At the r²SCAN level, Fe4CuZn4 (space group I4/mmm) shows an avg. Bader charge (Fe) of 0.08 e, an avg. Bader charge (Cu) of -0.26 e and an avg. Bader charge (Zn) of -0.01 e.

At the r²SCAN level, NASICON-type RbSn₂(PO₄)₃ shows a Froehlich coupling parameter of the electron polaron of 2.41, an electron polaron stabilization energy of 157 meV, a conduction-band polaron mass of 0.84 m_0 and an effective longitudinal optical phonon frequency of 63 meV.

At the GW (G₀W₀@r2SCAN) level, orthorhombic Ba1 Cu3 In1 S4 (space group #40) shows a quasiparticle weight at the valence band maximum of 0.71 and a CBM quasiparticle weight Z of 0.79.

At the r2SCAN with HSE06 band edges level, Se vacancy in Zn5TeSe4 (space group I-4m2) (site 4f at 0 0.5 0.65, in the growth that favours it most) (remark: further charges may be stable) shows an E_f(q = +2, E_F = E_VBM) of 0.01 eV and an E_f(q = 0, E_F = E_VBM) of 2.12 eV.